Calculated properties

Task: estimate the DFT-r2SCAN result for a (104) slab of tetragonal Fe3CoAl4 intermetallic [#123] (Fe3CoAl4-terminated, with Fe3CoAl4 beneath).
Answer: specific surface energy 2.09 J m-2

Q: What does DFT-r2SCAN give for tetragonal ordered AlSb0.5P0.5(100) [#115]?
A: The specific surface energy is 0.72 J m-2.

Q: What does DFT-r2SCAN give for the (0001) surface of Mg11N [P-3m1]?
A: The specific surface energy is 0.63 J m-2.

Task: estimate the r2SCAN+rVV10 result for a (01-11) slab of rhombohedral sodium tin sulfide (Na2Sn3S4) [#166] (remark: perhaps lowered by a distortion).
Answer: specific surface energy 0.11 J m-2

Task: estimate the r2SCAN+rVV10 result for cesium silver antimony bromide double perovskite(331) [#225].
Answer: specific surface energy 0.28 J m-2

Q: What does DFT-r2SCAN give for a (10-2) slab of monoclinic lithium titanium oxide (LiTi3O6) [#12]?
A: The specific surface energy is 0.83 J m-2.

Q: What does PBEsol+D3(BJ) give for the (010) surface of Cd4HgS4Se [Imm2] (6.3 Å film) (remark: doubtful: it includes the strain energy of another functional's geometry)?
A: The specific surface energy is 0.68 J m-2.

Q: What does PET-OMat-S (machine-learned potential) give for a (100) slab of monoclinic magnesium lead selenide (MgPbSe2) [#12] (4.0 Å thick film)?
A: The specific surface energy is 0.26 J m-2.

Q: What does r2SCAN+rVV10 give for a (100) slab of orthorhombic barium cadmium selenide (BaCdSe2) [#62]?
A: The specific surface energy is 0.64 J m-2.

Task: estimate the DFT-r2SCAN result for the (211) surface of Ti2ZnAl [P4/mmm].
Answer: specific surface energy 1.97 J m-2

Task: estimate the r2SCAN+rVV10 result for the (0001) surface of Nd2Ag2InSn [P3m1].
Answer: specific surface energy 1.29 J m-2

Task: estimate the DFT-r2SCAN result for the (100) surface of SrNdCuS3 [Pnma].
Answer: specific surface energy 0.75 J m-2

Q: What does DFT-r2SCAN give for the (110) surface of FeB-type LaSi [Pnma]?
A: The specific surface energy is 0.92 J m-2.

Q: What does DFT-r2SCAN give for orthorhombic strontium pyrotantalate(010) [#63] (Sr-terminated, with 2 O beneath)?
A: The specific surface energy is 0.59 J m-2.

Q: What does r2SCAN+rVV10 give for orthorhombic Hg2ZnSe2S(010) [#36]?
A: The specific surface energy is 0.37 J m-2.

Q: What does DFT-r2SCAN give for orthorhombic Cu2AlTeSe2(100) [#36] (11.8 Å thick film)?
A: The specific surface energy is 0.34 J m-2.

Q: What does DFT-r2SCAN give for orthorhombic zirconium digermanide(010) [#63] (Ge-terminated, with Zr beneath)?
A: The specific surface energy is 1.36 J m-2.

Q: What does DFT-r2SCAN give for the (10-10) surface of Zr2Ni4ZnAl [P-3m1] (14.1 Å film)?
A: The specific surface energy is 2.45 J m-2.

Task: estimate the DFT-r2SCAN result for half-Heusler zirconium nickel tin(110) [#216] (nonmagnetic calculation).
Answer: specific surface energy 2.03 J m-2

Q: What does r2SCAN+rVV10 give for monoclinic BaAg2SiSe3S(20-1) [#8]?
A: The specific surface energy is 0.47 J m-2.

Task: estimate the DFT-HSE06 result for a (101) slab of tetragonal La5Zn4Al intermetallic [#123] (10.9 Å thick film) (remark: doubtful: it includes the strain energy of another functional's geometry).
Answer: specific surface energy 1.05 J m-2

Q: What does DFT-r2SCAN give for a (110) slab of tetragonal zirconium chromium antimonide (Zr5CrSb2) [#140]?
A: The specific surface energy is 1.29 J m-2.

Q: What does DFT-r2SCAN give for tetragonal Sr10Ca2Ga4Al10O32Te(121) [#82] (remark: may be polar)?
A: The specific surface energy is 1.15 J m-2.

Q: What does DFT-r2SCAN give for cubic Mn4Co8Si3B(210) [#221]?
A: The specific surface energy is 2.43 J m-2.